Task: estimate the r2SCAN result for Y3AgZn3 [C2/m].
Answer: cell volume V (Z = 4) 631.7 Å³

Q: What does r2SCAN give for BiNaO3 [No. 12]?
A: The cell volume V (Z = 4) is 300.3 Å³.

Q: What does HSEsol+SOC give for Sc3Si2Zn4 [No. 189]?
A: The cell volume V (Z = 1) is 145.7 Å³.

Task: estimate the SevenNet-0 (machine-learned potential) result for Co3Pd [No. 187].
Answer: cell volume V (4 atoms) 49.27 Å³

Task: estimate the PBEsol result for cubic double perovskite O6Sr2WZn.
Answer: cell volume V 500.1 Å³, number of atoms in the cell 40 and volume per atom 12.50 Å³

Task: estimate the r2SCAN result for Y6Ni23 [R3m].
Answer: cell volume V (hexagonal axes, 87 atoms) 1210 Å³

Task: estimate the r2SCAN result for CoCr3S6 [No. 148].
Answer: cell volume V (hexagonal axes, Z = 3) 490.8 Å³

Q: What does PBE give for MgSe3Zn2 [No. 156]?
A: The cell volume V is 296.8 Å³ and the number of atoms in the cell is 12.

Q: What does PBEsol give for Na6Sb2Zn [No. 12]?
A: The cell volume V (Z = 2) is 495.6 Å³.

Q: What does r2SCAN give for La8NiIr3Au4 [R-3m]?
A: The cell volume V (hexagonal axes, 48 atoms) is 1333 Å³ and the volume per atom is 27.78 Å³.

Q: What does LDA give for InBiO2 [R-3m]?
A: The cell volume V (hexagonal axes) is 197.5 Å³ and the number of formula units Z is 3.

Task: estimate the r2SCAN result for YPd2Al [P63/mmc].
Answer: cell volume V (Z = 2) 149.7 Å³ and volume per atom 18.71 Å³

Task: estimate the r2SCAN result for Au7Mg3 [No. 12].
Answer: cell volume V 346.8 Å³, number of atoms in the cell 20 and volume per atom 17.34 Å³

Task: estimate the r2SCAN result for LuS4Sc3 [No. 221].
Answer: cell volume V (8 atoms) 145.1 Å³

Task: estimate the PBEsol, at 300 K with vibrations, on the crystal relaxed again in that result for B12Zr [No. 225].
Answer: cell volume V 405.1 Å³ and number of formula units Z 4

Task: estimate the r²SCAN+rVV10 result for BaPdTe2 [Cmcm].
Answer: cell volume V (16 atoms) 536.6 Å³ and volume per atom 33.54 Å³

Q: What does PBEsol give for AlB2-type B2Hf [No. 191]?
A: The cell volume V is 29.19 Å³, the number of atoms in the cell is 3 and the volume per atom is 9.731 Å³.

Task: estimate the PBEsol result for InMnPd6 [No. 63].
Answer: cell volume V (Z = 4) 481.5 Å³ and volume per atom 15.05 Å³

Task: estimate the r2SCAN result for KPd3 [No. 221].
Answer: cell volume V (4 atoms) 72.12 Å³

Q: What does r2SCAN give for Mn2N [P4/mmm]?
A: The cell volume V is 33.90 Å³ and the number of formula units Z is 1.

Q: What does PET-MAD-S 1.6 (machine-learned potential) give for wurtzite ZnSe [P63mc]?
A: The cell volume V (Z = 2) is 91.19 Å³.

Task: estimate the SevenNet-l3i5 (machine-learned potential) result for SrBaHf2O6 [P4/mmm].
Answer: cell volume V 145.2 Å³, number of atoms in the cell 10 and volume per atom 14.52 Å³

Task: estimate the rVV10 result for HfNbSe2Te2 [No. 164].
Answer: cell volume V (Z = 1) 159.7 Å³ and volume per atom 26.62 Å³

Q: What does PBE give for AuCu3-type In3Sc?
A: The cell volume V is 93.55 Å³ and the number of formula units Z is 1.

Task: estimate the PET-OMat-S (machine-learned potential) result for Al2Si [No. 180].
Answer: cell volume V 143.8 Å³, number of formula units Z 3 and volume per atom 15.97 Å³

Q: What does r²SCAN+rVV10 give for CoMnS2 [No. 33]?
A: The cell volume V is 309.0 Å³, the number of atoms in the cell is 16 and the volume per atom is 19.31 Å³.

Q: What does PBE give for DyCo5Ni4Ge4 [I4/mcm]?
A: The cell volume V (Z = 4) is 727.4 Å³.

Task: estimate the HSE06 result for Hf3TiSe8 [P1].
Answer: cell volume V 263.4 Å³ and number of atoms in the cell 12

Task: estimate the PET-OMat-S (machine-learned potential) result for GaInPSb [No. 156].
Answer: cell volume V 113.7 Å³, number of formula units Z 1 and volume per atom 28.42 Å³

Q: What does LDA give for Mn3S4Zn [No. 221]?
A: The cell volume V is 115.5 Å³ and the number of formula units Z is 1.

Q: What does PET-OMAD-S (machine-learned potential) give for Se3Te [No. 123]?
A: The cell volume V (Z = 1) is 96.09 Å³.

Task: estimate the PBEsol result for Al3CeCu2 [No. 191].
Answer: cell volume V 100.0 Å³, number of formula units Z 1 and volume per atom 16.67 Å³